DFT results

| crystal | symmetry | functional | result |
|---|---|---|---|
| Cs2SrSn2Se4 | C2/m | r2SCAN+rVV10 | density of states effective mass for electrons 0.73 m_0; effective conduction band density of states (300 K) 1.6e+19 cm^-3; splitting between the lowest and second-lowest conduction bands 0.76 eV; hole eff. mass 0.65 m_0; m*_DOS,h 2.3 m_0; effective density of states at the valence band edge at 300 K 8.9e+19 cm^-3 |
| Cl6KTl2U | C2/m | r2SCAN+U | density of states effective mass for electrons 0.58 m_0; effective conduction band density of states (300 K) 1.1e+19 cm^-3; energy separation to the next conduction band of the same spin 0.87 eV; energy separation to the opposite-spin conduction band minimum 0.02 eV; m*_DOS,h 22 m_0; effective density of states at the valence band edge at 300 K 2.5e+21 cm^-3 |